{"compound": "Ti6NO2", "space_group": "P-31m", "method": "r2SCAN", "cell volume V [Å³]": 109.0, "number of atoms in the cell": 9, "volume per atom [Å³]": 12.11}
{"compound": "tetragonal MgZnHg2Te4 (magnesium zinc mercury telluride)", "space_group": "I-4, tetragonal", "method": "PBEsol", "unit cell volume [Å³]": 517.9, "number of atoms in the cell": 16}
{"compound": "tetragonal Ba2MnWO6 (barium manganese tungstate)", "space_group": "I4/mmm, tetragonal", "method": "PBEsol", "remark": "not the ground state", "unit cell volume (20 atoms) [Å³]": 269.3}
{"compound": "tetragonal CsRbMg2Sb2 (cesium rubidium magnesium antimonide)", "space_group": "P4mm, tetragonal", "method": "r²SCAN+D3(BJ)", "cell volume [Å³]": 207.5, "number of atoms in the cell": 6}
{"compound": "HfZrO4 (hafnium zirconate)", "space_group": "P2_1/c, monoclinic", "method": "SevenNet-l3i5 (machine-learned potential)", "cell volume [Å³]": 156.3, "number of atoms in the cell": 12}
{"compound": "orthorhombic TiO2 (titanium(IV) oxide)", "space_group": "Pnma, orthorhombic", "method": "revPBE", "volume of the conventional unit cell [Å³]": 205.5, "number of formula units Z": 4}
{"compound": "monoclinic Hf2SiN4", "space_group": "Cc, monoclinic", "method": "PET-OMat-S (machine-learned potential)", "unit cell volume [Å³]": 331.4, "number of formula units Z": 4}
{"compound": "orthorhombic intermetallic VWAuPt", "space_group": "Pmmm, orthorhombic", "method": "revTPSS", "unit cell volume [Å³]": 59.42, "number of atoms in the cell": 4}
{"compound": "tetragonal La2Cu3AgGe4 (lanthanum copper silver germanide)", "space_group": "P-4m2, tetragonal", "method": "r2SCAN", "unit cell volume (10 atoms) [Å³]": 188.3}
{"compound": "Cs2HgTe2", "space_group": "Ibam", "method": "HSE06", "cell volume (20 atoms) [Å³]": 940.9}
{"compound": "monoclinic RbPb2Cl5 (rubidium lead chloride)", "space_group": "P2_1/c, monoclinic", "method": "rev-vdW-DF2", "unit-cell volume [Å³]": 899.2, "number of formula units Z": 4}
{"compound": "Al4AsPSb2", "space_group": "C2", "method": "SevenNet-0 (machine-learned potential)", "conventional cell volume [Å³]": 409.1, "number of formula units Z": 2, "volume per atom [Å³]": 25.57}